Task: estimate the r2SCAN+rVV10 result for Fd-3m Ge(111) on P21/m V2O5(001).
Answer: ideal work of separation (W_sep) 1.21 J/m^2, minimum distance across the interface d_min 1.85 angstrom and interface dipole barrier -2.52 eV

Q: What does r2SCAN+rVV10 give for Pnna GeAsSe(001) on Pca21 HfO2(100)?
A: The ideal work of separation (W_sep) is 0.483 J/m^2, the minimum distance across the interface d_min is 2.95 angstrom and the interface dipole barrier is -0.856 eV.

Q: What does r2SCAN+rVV10 give for a film of trinickel boride (010) on molybdenum disilicide (110)?
A: The ideal work of separation (W_sep) is 4.91 J/m^2, the minimum distance across the interface d_min is 2.18 angstrom and the contact potential difference (CPD) is 0.68 eV.

Q: What does r2SCAN+rVV10 give for a film of titanium disilicide (111) [Fddd] on tantalum nitride (10-11) [P-62m]?
A: The ideal work of separation (W_sep) is 2.55 J/m^2, the minimum distance across the interface d_min is 1.80 angstrom and the contact potential difference (CPD) is 0.49 eV.

Q: What does r2SCAN+rVV10 give for the lanthanum(111)–polar orthorhombic hafnia-type hafnium oxide (110) interface (remark: this method failed its lab check)?
A: The separation work is 1.91 J/m^2, the work of adhesion (limited to the metal's work of cohesion) is 1.70 J/m^2 and the equilibrium contact angle is 0 °.

Task: estimate the r2SCAN+rVV10 result for a film of copper(100) on magnesium oxide (100), fit 2 (remark: this method failed a lab check: work of separation).
Answer: ideal work of separation (W_sep) 0.802 J/m^2

Q: What does r2SCAN+rVV10 give for a film of niobium phosphide (101) on Cu2CdGeTe4(001) (remark: this method failed a lab check: work of separation)?
A: The ideal work of separation (W_sep) is 1.67 J/m^2.

Q: What does r2SCAN+rVV10 give for a film of Sb2TeSe2(0001) on cubic hafnium oxide (111)?
A: The ideal work of separation (W_sep) is 0.31 J/m^2 and the minimum distance across the interface d_min is 3.20 angstrom.

Task: estimate the r2SCAN+rVV10 result for a film of lithium(110) on CaMgC2O6(10-14) (remark: this method failed a lab check: work of separation).
Answer: ideal work of separation (W_sep) 0.45 J/m^2

Task: estimate the r2SCAN+rVV10 result for Fm-3m Cu(110) on P213 FeSi(110) (remark: this method failed a lab check: work of separation).
Answer: ideal work of separation (W_sep) 3.67 J/m^2

Task: estimate the r2SCAN+rVV10 result for a film of zinc telluride (110) on thallium indium ditelluride (110).
Answer: ideal work of separation (W_sep) 0.43 J/m^2, minimum distance across the interface d_min 2.78 angstrom and interface dipole barrier 0.66 eV

Q: What does r2SCAN+rVV10 give for a film of Ti3Se4(10-10) on Ti6O(10-10)?
A: The ideal work of separation (W_sep) is 2.60 J/m^2, the minimum distance across the interface d_min is 2.13 angstrom and the contact potential difference (CPD) is 0.79 eV.

Q: What does r2SCAN+rVV10 give for a film of Pd2Ge(10-10) on discandium carbide (01-11), fit 3?
A: The ideal work of separation (W_sep) is 3.16 J/m^2, the minimum distance across the interface d_min is 2.15 angstrom and the contact potential difference (CPD) is 1.54 eV.

Q: What does r2SCAN+rVV10 give for a film of vanadium aluminum carbide (0001) on SrPd5(10-10)?
A: The ideal work of separation (W_sep) is 4.56 J/m^2, the minimum distance across the interface d_min is 2.35 angstrom and the contact potential difference (CPD) is -0.50 eV.

Task: estimate the r2SCAN+rVV10 result for a film of titanium disilicide (010) [Fddd] on tetragonal hafnium oxide (001) (remark: this method failed a lab check: work of separation).
Answer: ideal work of separation (W_sep) 1.38 J/m^2

Task: estimate the r2SCAN+rVV10 result for a film of iridium(110) on tantalum diarsenide (20-1).
Answer: ideal work of separation (W_sep) 3.71 J/m^2, minimum distance across the interface d_min 2.35 angstrom and contact potential difference (CPD) -0.146 eV